When ZrRu(110)/Zr3GeO8(101), coincidence cell 2 is calculated with r2SCAN+rVV10, the smallest cross-interface atomic separation is 2.10 Å and the interface dipole potential step ΔV is 1.45 eV. When Na8Li2H(CH3)(CN2)4 (P-1) is calculated with derived from HSE06, and from the study of self-trapping (r2SCAN+rVV10, with the carrier's self-interaction removed), with any spin-orbit correction, the calculated conduction band minimum relative to the small hole polaron level, with any spin-orbit correction to Eg is 1.55 eV. We ran HSE06+D3(BJ) on Zr2S2SeTe (P3m1, No. 156) ((0001)-plane biaxial strain: +1.5%) and found that its calculated energy gap is 0.0 eV. When a (100)-oriented Y2FeCoGe2C surface (Cm, No. 8) (terminated by a half-occupied layer of Y over Ge and Co and, on the other side, terminated by a half-occupied layer of Y over C, Y, Ge and Fe) is calculated with r²SCAN, the average surface formation energy is 1.89 J m⁻² and the mean tensile surface stress τ (in-plane average) is 1.0 N/m. When a (010)-oriented TaRh2 surface (Cmmm, No. 65) (6.0 Å thick) is calculated with r²SCAN, the E_surf is 2.9 J m⁻². When BaSrAuN (Cmcm) is calculated with r2SCAN+rVV10, the average volume of barium atoms by Bader partitioning is 26.2 Å³, the average volume of strontium atoms by Bader partitioning is 19.8 Å³, the average volume of gold atoms by Bader partitioning is 33.4 Å³ and the average volume of nitrogen atoms by Bader partitioning is 20.4 Å³. When ZrAl2 (P6/mmm, No. 191) is calculated with HSE06, the mean atomic volume is 18 Å3/atom. When spinel CdIn2S4 is calculated with r²SCAN, the energy liberated on incorporation of O2 is 3.85 eV per molecule and the relative mass taken up as O2 in the first step is 40.8 %. We ran r2SCAN+rVV10 on InHCl (I4/mmm, No. 139) and found that its average electron effective mass is 0.69 m0. When MnCo2Pt5Ni2 (P2/m, No. 10) is calculated with PBEsol, the density is 16.00 g cm⁻³, the mean distance to the closest neighbouring atom is 2.595 Å, the lattice parameter a is 4.517 Å, the unit-cell parameter b is 2.693 Å, the unit-cell parameter c is 10.85 Å and the lattice angle β of the conventional cell is 95.69 °. We ran HSE06 on a (010)-oriented BiInSe3 surface (Pnma, No. 62) (8.2 Å thick) and found that its calculated Eg (direct) is 2.248 eV. We ran r²SCAN on BaNiAl (P2_13, No. 198) and found that its ε1 at 633 nm is -2.2 and its imaginary relative permittivity (2nk) at 633 nm is 20. When Bi3SbO2S4 (Cm, No. 8) is calculated with SevenNet-0 (machine-learned potential), the mean atomic volume is 24 Å3/atom. When Pd8Pt2In (C2/m) is calculated with r²SCAN, the Drude plasma frequency is 3.98 eV, the rms electron group velocity at EF is 2.68 ×10⁵ m/s, the ρ0 × λ is 10.4 ×10⁻¹⁶ Ω m², the smallest principal plasma frequency is 3.74 eV, the ωp,max is 4.24 eV and the ρλ product along the best axis is 9.07 ×10⁻¹⁶ Ω m². We ran G0W0 from r2SCAN, with spin-orbit coupling where it matters, averaged at 300 K, over all directions on PdS2 (R-3m, No. 166) and found that its mean G₀W₀ electron effective mass is 0.48 m0. When Zr3O3N2 (Cmc2_1, No. 36) (evaluated at temperature T = 300 K) is calculated with r²SCAN, the 100 × F_cubic/F_harmonic at classical thermal displacements is 13, the four-phonon scattering as a percentage of all scattering of heat-carrying phonons is 7 and the percentage of κ_lat carried by phonon coherences is 4. We ran r²SCAN on Ca2PtO4 (Pbca, No. 61) and found that its formation energy relative to the convex hull is 36 meV atom⁻¹, its cohesive energy is 5.21 eV per atom, its density is 6.35 g cm⁻³ and its SOC-corrected formation energy is -2.189 eV per atom. We ran MACE-MPA-0 (machine-learned potential) on TiMnRhCo (F-43m, No. 216) and found that its longitudinal sound velocity vl (polycrystalline) is 5.887 km s⁻¹, its vt (polycrystal) is 2.801 km s⁻¹ and its Debye temperature from elastic constants is 391.3 K. When Li2FeGeSe4 (Pmn2_1, No. 31) is calculated with PET-OMat-S (machine-learned potential), the K0 is 34 GPa. We ran HSE06+D3 on RaSnSeS2 (Pnma, No. 62) and found that its calculated energy gap is 1.2 eV. We ran r²SCAN on Ga2Sn (I4/mmm, No. 139) and found that its Drude plasma frequency is 10.92 eV, its rms electron group velocity at EF is 15.4 ×10⁵ m/s, its ρ0 × λ is 6.63 ×10⁻¹⁶ Ω m², its smallest principal plasma frequency is 9.42 eV, its ωp,max is 11.59 eV and its ρλ product along the best axis is 5.95 ×10⁻¹⁶ Ω m². When K3Tl3CaI8 (R-3m) is calculated with r2SCAN+rVV10, the electric field gradient Vzz at K is 0.50 ×10²¹ V/m², the asymmetry parameter η of the K EFG tensor is 0.51, the absolute value of eQV_zz/h at the potassium nucleus is 0.731 MHz, the highest pure quadrupole resonance frequency of potassium is 0.381 MHz, the electric field gradient Vzz at Tl is 3.17 ×10²¹ V/m² and the asymmetry parameter η of the Tl EFG tensor is 0.69. We ran r²SCAN on Co3Ta/a-HfO2 (remark: a learned potential made the glass) and found that its work function Φ of the detached electrode is 4.223 eV and its ideal work of separation with unrelaxed surfaces is 2.720 J m⁻². We ran PBEsol on ScAuO2 (P63/mmc) (+0.5% biaxial strain in the (0001) plane) and found that its frequency of the lowest Γ-point optical mode (negative values denote imaginary frequencies) is 45.17 cm^-1, its mean phonon thermal conductivity κph at a temperature of 300 K is 12.05 W/m-K, its phonon thermal conductivity perpendicular to the c-axis at 300 K is 10.23 W/m-K, its c-axis κ_lat at 300 K is 15.71 W/m-K and its mean phonon thermal conductivity κph at 300 K, excluding phonon-isotope scattering is 12.06 W/m-K. We ran r2SCAN+U shifted to the HSE06 gap on Ba2CoO4 (P21/c) and found that its lowest photon energy with direct absorption coefficient α_dir ≥ 1 μm⁻¹ is 3.18 eV, its calculated energy difference ΔE (absorption onset minus band gap) is 0.10 eV, its lowest photon energy with direct absorption coefficient α_dir ≥ 10 μm⁻¹ is 3.39 eV, its 589 nm absorption coefficient due to k-conserving transitions is 0.00 per μm and its ideal solar cell efficiency η (thickness L = 0.5 μm, direct absorption) is 2.9 %. When holes in BaAl2Si2 (I4/mmm) is calculated with r2SCAN + spin-orbit coupling (remark: The undoped crystal's own electrons and holes change the coefficient by 10 μV/K or more up to 10²¹ per cm³ at 300 K, up to 10²¹ at 600 K and up to 10²¹ at 900 K, and the second set's often at heavier doping and lower temperature too. Those values hang on the overlap, and on giving electrons and holes the same relaxation time. r2SCAN can close a real gap. HSE06 gives these bands no gap), the S (600 K, doping 1e+18 cm⁻³) is 2 μV K⁻¹, the S (600 K, doping 1e+19 cm⁻³) is 2 μV K⁻¹, the S (600 K, doping 1e+20 cm⁻³) is 2 μV K⁻¹ and the S (600 K, doping 1e+21 cm⁻³) is 2 μV K⁻¹. We ran r2SCAN+rVV10 on CoNb2S6 (P-1) and found that its root-mean-square displacement of Co along one axis at 0 K is 0.047 Å, its root-mean-square displacement of Nb along one axis at 0 K is 0.036 Å and its root-mean-square displacement of S along one axis at 0 K is 0.049 Å. We ran r²SCAN on the (110) surface of Ti3TaC4 (Cmmm) (ending in half a plane of Ti over 2 C) and found that its vertical relaxation of surface titanium (negative towards the centre of the slab) is -0.25 Å. When Tl2Cu2SnTe4 (Fmm2, No. 42) is calculated with r2SCAN+rVV10, the density is 7.58 g cm⁻³, the formation energy ΔEcp relative to the most competing phases is 20 meV atom⁻¹ and the cohesive energy is 3.14 eV per atom. We ran r²SCAN on Cd on Ga's site in wurtzite GaN (P63mc) and found that its ε(0/−) − Ev is 0.24 eV. When GaN (P63mc) is measured, the defect level above the valence band is 550 meV, or 0.55 eV (for Cd, acceptor). When ZrRhGa (P-62m) is calculated with r²SCAN, the product of resistivity and electron mean free path along the least favourable axis is 27.3 ×10⁻¹⁶ Ω m². We ran r2SCAN+rVV10 on SrAg2Te2 (C2/c, No. 15) and found that its formation energy relative to the convex hull is 92 meV atom⁻¹, its cohesive energy is 3.43 eV per atom, its density is 6.12 g cm⁻³ and its SOC-corrected formation energy is -0.765 eV per atom.